First-principles data

compound  space group  case  functional  remark  result
trigonal Al8CuAgW2  P312, trigonal  Nb_W (next to 9 Al and 3 Cu), 1/6 substitution  DFT-HSE06  -  density of states N(E) averaged over approximately E_F ± 0.4 eV 0.371 states/eV per atom
trigonal TiHf3C2S2  P-3m1, trigonal  -  DFT-r2SCAN  doubtful: the average over energy may be far from the value at the Fermi level itself, and can even change the other way  density of states N(E) averaged over approximately E_F ± 0.4 eV 0.215 states/eV per atom
triclinic Nb2AlTiC4  P-1, triclinic  -  DFT-HSE06  -  density of states N(E) averaged over approximately E_F ± 0.4 eV 0.164 states/eV per atom
tetragonal Al2Co2SiGe  P4mm, tetragonal  SL with (m, n) = (1, 1)  PBEsol+SOC  doubtful  density of states N(E) averaged over approximately E_F ± 0.4 eV 0.500 states/eV per atom; maximum local spin moment 0.271 μB
tetragonal AgRuY2C  P4/mmm, tetragonal  B_C, 1/6 substitution  SOGGA11  -  density of states N(E) averaged over approximately E_F ± 0.4 eV 0.506 states/eV per atom
tetragonal CoFeTa4  I422, tetragonal  -  DFT-HSE06  -  density of states N(E) averaged over approximately E_F ± 0.4 eV 0.650 states/eV per atom
trigonal In3Cu2Y3  P31m, trigonal  -  optB88-vdW  -  density of states N(E) averaged over approximately E_F ± 0.4 eV 0.673 states/eV per atom
triclinic PtNiSe4  P1, triclinic  -  SOGGA  -  density of states N(E) averaged over approximately E_F ± 0.4 eV 0.418 states/eV per atom
2H-TaSe2  P6_3/mmc, hexagonal  Sr_Ta, 1/8 substitution  DFT-r2SCAN  doubtful: the cells may differ in a second way, such as a distortion that only some of them made, so their differences needn't come from the stated change  density of states N(E) averaged over approximately E_F ± 0.4 eV 0.562 states/eV per atom
cubic AuGeSb  P2_13, cubic  -  WC  doubtful  density of states N(E) averaged over approximately E_F ± 0.4 eV 0.387 states/eV per atom
tetragonal NiMgSi  I4/mmm, tetragonal  Si_Mg^{0}, 30 atoms per supercell  BEEF-vdW  -  density of states N(E) averaged over approximately E_F ± 0.4 eV 0.455 states/eV per atom
trigonal Pt2Co9Fe  P3m1, trigonal  -  DFT (LDA)  -  density of states N(E) averaged over approximately E_F ± 0.4 eV 1.160 states/eV per atom; spin polarization around the Fermi energy -32.46 %; maximum local spin moment 2.472 μB
rhombohedral Mo7Ti  R-3m, rhombohedral  -  DFT-HSE06  -  density of states N(E) averaged over approximately E_F ± 0.4 eV 0.406 states/eV per atom
rhombohedral BiSr3O6  R-3, rhombohedral  Ba_Sr (site 2 of 2), Ba doping level: 16.7%  DFT-HSE06  -  density of states N(E) averaged over approximately E_F ± 0.4 eV 0.827 states/eV per atom
tetragonal Rh2ThB2C  I4/mmm, tetragonal  Ga_B, 1/10 substitution  r²SCAN+rVV10  -  density of states N(E) averaged over approximately E_F ± 0.4 eV 0.218 states/eV per atom
TaPtSe4  P-3m1  P-3m1 order with 50% unlike pairs  LAK  doubtful: the cell's symmetry or starting geometry may have kept it from a lower structure  density of states N(E) averaged over approximately E_F ± 0.4 eV 0.443 states/eV per atom